MACE-MPA-0 (machine-learned potential) run on TiTa [Cmmm] finished: cell volume (Z = 2) = 70.11 Å³, volume per atom = 17.53 Å³
r2SCAN meta-GGA run on TiSi₂S₄Cl₃ [Pmma, #51] finished: cell volume = 687.6 Å³, number of formula units Z = 2, volume per atom = 34.38 Å³
r²SCAN+D3(BJ) run on MoReS₃Te [Pmn2₁, #31] finished: cell volume = 232.3 Å³, number of atoms in the cell = 12
AM05 run on Mg₃BN₃ [P6₃/m, #176] finished: cell volume = 141.3 Å³, number of atoms in the cell = 14
r2SCAN meta-GGA run on CaAl2ThO6 [P21/m] finished: cell volume (Z = 2) = 210.2 Å³, volume per atom = 10.51 Å³
HISS run on Al₃GaS₄Te₂ [Cm, #8] finished: cell volume = 512.6 Å³, number of formula units Z = 2, volume per atom = 25.63 Å³
r²SCAN+rVV10 run on U3Ni3Sb4 [I-43d] finished: cell volume (40 atoms) = 828.0 Å³
DFT (PBEsol) run on Cd₃MnS₃Se [Amm2, #38] finished: cell volume (Z = 2) = 393.2 Å³
DFT (PBE) run on CoSn₂Si [Cmce, #64] finished: cell volume (32 atoms) = 591.4 Å³
DFT (PBEsol) run on HfPtSi [Pnma, #62] finished: cell volume = 189.3 Å³, number of formula units Z = 4
r2SCAN meta-GGA run on Ba₄BiI₅ [Immm, #71] finished: cell volume = 997.1 Å³, number of formula units Z = 2, volume per atom = 49.86 Å³
r2SCAN meta-GGA run on Ca2MgIn3 [Fmmm] finished: cell volume = 1289 Å³, number of formula units Z = 8, volume per atom = 26.85 Å³
SevenNet-0 (machine-learned potential) run on Mo₄Co₃Ir [Pmm2, #25] finished: cell volume (8 atoms) = 107.9 Å³
PBEsol+D3 run on Hg₂AlIn₃Te₈ [C2, #5] finished: cell volume (28 atoms) = 920.8 Å³
HSE06 hybrid DFT run on AgAuZnSiS4 [I-4] finished: cell volume = 332.5 Å³, number of formula units Z = 2
r²SCAN+rVV10 run on Sr3BiN [Pm-3m] finished: cell volume (Z = 1) = 140.5 Å³, volume per atom = 28.10 Å³
EAM (force field) run on MoW₂Pt₆Cu₃ [Cmmm, #65] finished: cell volume (24 atoms) = 350.7 Å³, volume per atom = 14.61 Å³
DFT-LDA run on Tl₂NiCl₅ [I4mm, #107] finished: cell volume = 391.5 Å³, number of formula units Z = 2, volume per atom = 24.47 Å³
DFT (PBEsol) run on ZnTlAlSeTe3 [P1] finished: cell volume = 210.5 Å³, number of formula units Z = 1
r²SCAN+rVV10 run on TlICl [R3̄m, #166] finished: cell volume (hexagonal axes, 18 atoms) = 778.1 Å³
r2SCAN meta-GGA run on Ni₄Pd₅Au₃ [P4/mmm, #123] finished: cell volume (Z = 1) = 169.9 Å³
PET-OMAD-S (machine-learned potential) run on Ga2PAs [R-3m] finished: cell volume (hexagonal axes) = 517.6 Å³, number of formula units Z = 6
r2SCAN meta-GGA run on MgNa₂SnTe₄ [I4̄, #82] (remark: doubtful: it relaxed to a cell whose proportions differ from the given one's by over 8%) finished: cell volume (Z = 2) = 599.6 Å³
DFT (PBE) run on CuZnAs [F4̄3m, #216] finished: cell volume = 198.8 Å³, number of atoms in the cell = 12